Calculated properties

Task: estimate the r2SCAN result for orthorhombic Sn$_2$P [Cmcm].
Answer: avg. Bader vol. (Sn) 24.3 Å^3 and avg. Bader vol. (P) 24.1 Å^3

Task: estimate the r2SCAN result for Ti5Ta5Si6 [Amm2].
Answer: avg. Bader vol. (Ti) 10.1 Å^3, avg. Bader vol. (Ta) 16.7 Å^3 and avg. Bader vol. (Si) 18.6 Å^3

Q: What does r2SCAN give for hexagonal IrFe$_3$Sc$_2$ [P6$_3$/mmc]?
A: The avg. Bader vol. (Sc) is 10.9 Å^3, the avg. Bader vol. (Fe) is 15.0 Å^3 and the avg. Bader vol. (Ir) is 24.2 Å^3.

Q: What does r2SCAN give for Nb3Mn3Ge2Si [P-62m]?
A: The avg. Bader vol. (Nb) is 15.2 Å^3, the avg. Bader vol. (Mn) is 12.3 Å^3, the avg. Bader vol. (Ge) is 18.5 Å^3 and the avg. Bader vol. (Si) is 16.2 Å^3.

Task: estimate the r²SCAN+rVV10 result for C6H4Cl2 [P21/c].
Answer: avg. Bader vol. (C) 10.3 Å^3, avg. Bader vol. (H) 6.2 Å^3 and avg. Bader vol. (Cl) 29.7 Å^3

Q: What does r2SCAN give for tetragonal AlRbSi [P4/nmm]?
A: The avg. Bader vol. (Rb) is 30.6 Å^3, the avg. Bader vol. (Al) is 9.8 Å^3 and the avg. Bader vol. (Si) is 41.0 Å^3.

Task: estimate the r2SCAN result for rhombohedral RuMg$_{16}$La$_2$ [R3m].
Answer: avg. Bader vol. (La) 30.0 Å^3, avg. Bader vol. (Mg) 14.6 Å^3 and avg. Bader vol. (Ru) 46.7 Å^3

Task: estimate the r2SCAN result for CoGe [Pnma].
Answer: avg. Bader vol. (Co) 11.7 Å^3 and avg. Bader vol. (Ge) 14.4 Å^3

Q: What does r2SCAN give for monoclinic PdNi$_3$Ti$_2$ZrAs$_4$ [Pm]?
A: The avg. Bader vol. (Zr) is 13.8 Å^3, the avg. Bader vol. (Ti) is 10.3 Å^3, the avg. Bader vol. (Ni) is 12.8 Å^3, the avg. Bader vol. (Pd) is 17.8 Å^3 and the avg. Bader vol. (As) is 20.3 Å^3.

Task: estimate the r2SCAN result for BaCa6V4O17 [R-3m].
Answer: avg. Bader vol. (Ba) 25.5 Å^3, avg. Bader vol. (Ca) 11.9 Å^3, avg. Bader vol. (V) 7.4 Å^3 and avg. Bader vol. (O) 15.9 Å^3

Task: estimate the r2SCAN result for monoclinic NbNa$_5$O$_5$ [C2/c].
Answer: avg. Bader vol. (Na) 8.8 Å^3, avg. Bader vol. (Nb) 10.8 Å^3 and avg. Bader vol. (O) 19.1 Å^3

Task: estimate the r2SCAN result for tetragonal PdNiSr$_2$N [P4/mmm].
Answer: avg. Bader vol. (Sr) 18.4 Å^3, avg. Bader vol. (Ni) 18.2 Å^3, avg. Bader vol. (Pd) 32.3 Å^3 and avg. Bader vol. (N) 14.0 Å^3

Q: What does r2SCAN give for tetragonal MnCrV [P4mm]?
A: The avg. Bader vol. (V) is 11.6 Å^3, the avg. Bader vol. (Cr) is 13.4 Å^3 and the avg. Bader vol. (Mn) is 14.6 Å^3.

Q: What does r2SCAN give for orthorhombic TiNaCsF$_6$ [Pbcm]?
A: The avg. Bader vol. (Cs) is 35.4 Å^3, the avg. Bader vol. (Na) is 8.1 Å^3, the avg. Bader vol. (Ti) is 6.4 Å^3 and the avg. Bader vol. (F) is 16.4 Å^3.

Task: estimate the r2SCAN result for LaMnInS₃ [#62].
Answer: avg. Bader vol. (La) 21.2 Å^3, avg. Bader vol. (Mn) 12.9 Å^3, avg. Bader vol. (In) 27.8 Å^3 and avg. Bader vol. (S) 28.6 Å^3

Q: What does r2SCAN give for monoclinic SrLiC$_3$O$_3$N$_3$ [C2/c]?
A: The avg. Bader vol. (Li) is 3.1 Å^3, the avg. Bader vol. (Sr) is 17.3 Å^3, the avg. Bader vol. (C) is 4.0 Å^3, the avg. Bader vol. (O) is 15.4 Å^3 and the avg. Bader vol. (N) is 13.8 Å^3.